Simulation summary

Formula  Space group  System  Method  Result  measured
palladium monosilicide  #198  -  r2SCAN meta-GGA  theoretical density 7.88 g/cc; ΔE vs. competing phases 214 meV/atom; E_coh 4.68 eV per atom; electronic density of states at the Fermi level N(EF) 0.21 per eV per atom  PdSi (Pnma): density 7.69 g/cm³
VGaCa2O6  #14  -  r2SCAN meta-GGA  centre of the most intense infrared absorption band 181 cm-1; band strength A of the most intense IR absorption 2697 km/mol; total intensity of the IR-active modes 15460 km/mol; highest LO frequency of the IR-active modes 758 cm-1  -
CaCuAg  P-6m2  -  r2SCAN meta-GGA  unscreened plasma energy of the conduction electrons 6.05 eV; minimum Drude plasma frequency over polarization directions 5.03 eV; energy of the lowest plasmon mode 7.99 eV; plasmonic figure of merit −ε′/ε″ at 633 nm 0.90; fraction of incident sunlight absorbed by an opaque specimen 31 %; daylight transmission at 10 nm thickness 39 %  -
melilite-type ZnSr2Ge2OS6  -  neutral Sr vacancy (VSr), in the strontium-rich limit  r2SCAN meta-GGA  total magnetic moment change ΔM 0.0 μ_B  -
Fe4Al13  C2/m  -  r2SCAN meta-GGA  plasma energy ħω_p 1.50 eV; square root of the mean-square Fermi velocity 2.10 ×10⁵ m/s; electrical resistivity times electron MFP 51.4 ×10⁻¹⁶ Ω m²; minimum plasma frequency 1.17 eV; largest intraband plasma frequency 1.94 eV; electrical resistivity times electron mean free path (ρ·λ) for transport along the best axis 31.5 ×10⁻¹⁶ Ω m²  -
wurtzite gallium nitride  #186  S-P pair (SN–PN)  HSE06 hybrid DFT  complex binding energy (> 0 is attractive) for Fermi level at the valence band maximum -0.19 eV; complex binding energy (> 0 is attractive) for Fermi level in the middle of the gap -0.03 eV; complex binding energy (> 0 is attractive) for Fermi level at the conduction band minimum -0.03 eV; complex binding energy (> 0 is attractive) for neutral defects -0.03 eV  -
Ti2CrRh9  P4/mmm  -  r2SCAN meta-GGA  avg. Bader vol. (Ti) 8.9 Å^3; avg. Bader vol. (Cr) 9.6 Å^3; avg. Bader vol. (Rh) 15.4 Å^3  -
melilite-type Be2Y2GeO7  -  temperature: 300 K  r2SCAN meta-GGA  a-axis lattice thermal conductivity 5.0 W/(m·K); phonon thermal conductivity along b 5.0 W/(m·K); c-axis phonon thermal conductivity kph 6.0 W/(m·K)  -
La2SrGeN  #123  -  r²SCAN+rVV10  Sr-site Vzz -14.7 ×10²¹ V/m²; Sr quadrupolar asymmetry parameter ηQ 0.00; magnitude of the Sr quadrupole coupling constant 109 MHz; maximum strontium nuclear quadrupole resonance (NQR) frequency 18.1 MHz; La-site Vzz -33.4 ×10²¹ V/m²; La quadrupolar asymmetry parameter ηQ 0.01  -
InZnAu6Sc8  #12  -  DFT (PBEsol)  electronic density of states near the Fermi level (within about 0.4 eV) 0.836 states/eV per atom  -
In7As3Sb4  #12  -  HISS  electronic density of states near the Fermi level (within about 0.4 eV) 0.393 states/eV per atom  -
LaPt2O4  P42/mmc  -  r2SCAN meta-GGA  theoretical density 9.73 g/cc; E_coh 5.54 eV per atom; electronic density of states at the Fermi level N(EF) 0.354 per eV per atom  -
Cu2MgSiSeTe3  #8  -  DFT (PBEsol)  min. optical phonon freq. at Γ (imag. as negative) 44.65 cm-1  -
Ti5N4  #87  -  DFT (PBEsol)  enthalpy of formation -1.79 eV per atom  -
bismuth disulfide(31-2)  #12  top layer S, then S and S, from the bulk band edges  HSE06 hybrid DFT  surface ionisation energy 5.50 eV  -
Nb4W2CoAg  R-3m  -  MACE-MPA-0 (machine-learned potential)  Voigt–Reuss–Hill shear modulus 47.55 GPa; E_Hill 131.4 GPa; elastic stiffness constant C11 263.5 GPa; elastic stiffness constant C12 161.3 GPa; elastic stiffness constant C13 136.9 GPa; elastic stiffness constant C33 265.0 GPa  -